Simulation summary

Formula	Space group	System	Theory	Result
C2/c Ta2O5(110) on P63mc BeO(10-10)	-	-	r²SCAN+rVV10	work of separation 0.87 J m-2; smallest cross-interface atomic separation 1.69 Å; interfacial dipole shift -0.47 eV
tetragonal Co₃O₂F₄	P4₂/mnm	-	DFT-r2SCAN	energy above the convex hull of competing phases 34 meV atom⁻¹
Ag2FeInO4	P-3m1	at 600 K	r²SCAN+U	cubic anharmonicity of the forces at classical thermal amplitudes as a percentage of the harmonic term 25; percentage of the inverse lifetime of heat-carrying phonons due to four-phonon collisions 23; Wigner coherence term as a percentage of total κ_L 5
Ba2Zn3As2O2	I4/mmm	(105) surface, ending in half a plane of O over Zn, from the bulk band edges	DFT-HSE06	CBM depth below vacuum 2.7 eV
orthorhombic indium vanadate	Cmcm	under +2.25% shear between [010] and [001]	DFT-PBEsol	strain energy E_s 0.952 meV atom⁻¹; shear stress σ_s 1.000 GPa
tetragonal Be₂PoTe(1 1 2) slab	P-4m2	-	r²SCAN+rVV10	E_vac − E_VBM 5.2 eV
Fm-3m NaCl(110) on Pnma CaSnO3(100), fit 2	-	-	r²SCAN+rVV10 with HSE06 band edges	valence band discontinuity ΔE_v (positive if higher in NaCl) -1.16 eV; conduction band discontinuity ΔE_c (positive if higher in NaCl) 1.32 eV
tetragonal Ti₄VRu₅	P4/mmm	-	DFT-r2SCAN	electronic density of states at the Fermi level N(E_F) 0.34 per eV per atom
orthorhombic SrCaGaSi	Amm2	-	DFT-r2SCAN	gallium 4s occupation number per atom 1.4; barycentre of the filled part of the Ga 4s band referenced to the Fermi energy -6.02 eV; gallium 4p occupation number per atom 2.9; barycentre of the filled part of the Ga 4p band referenced to the Fermi energy -1.81 eV; silicon 3p occupation number per atom 3.6; barycentre of the filled part of the Si 3p band referenced to the Fermi energy -1.84 eV
monoclinic Y₄NiPd	C2/c	-	DFT-r2SCAN	product of resistivity and electron mean free path along the least favourable axis 32.6 ×10⁻¹⁶ Ω m²
monoclinic MgV₃O₈	C2/c	-	r²SCAN+U	calculated E_g (direct) 1.62 eV
monoclinic SbSe₂	C2/m	V_{Se}×, under Se-rich conditions, 4i site with fractional coordinates 0.39, 0, 0.93	r²SCAN+rVV10	defect formation enthalpy ΔH_f 0.7 eV
6H-perovskite Ba₃MgRu₂O₉	-	-	DFT-r2SCAN	rms vibrational amplitude of barium along a single axis at T = 298 K 0.082 Å; rms vibrational amplitude of magnesium along a single axis at T = 298 K 0.072 Å; rms vibrational amplitude of ruthenium along a single axis at T = 298 K 0.058 Å; rms vibrational amplitude of oxygen along a single axis at T = 298 K 0.086 Å
K3Os2P3	P21/m	-	DFT-r2SCAN	density of states at the Fermi energy including spin-orbit interaction 0.59 per eV per atom; E_coh with spin-orbit coupling 4.00 eV per atom
aeschynite-type calcium metatantalate	-	ion: Mn2+	r²SCAN+U, scaled to measurement	photoluminescence (PL) emission energy of divalent manganese from r2SCAN with a Hubbard U correction 2.28 eV
P63/mmc MoTe2(0001) on I-42m Cu2CdSnTe4(101)	-	-	r²SCAN+rVV10 with HSE06 band edges	valence band discontinuity ΔE_v (positive if higher in MoTe₂) -0.19 eV; conduction band discontinuity ΔE_c (positive if higher in MoTe₂) 0.51 eV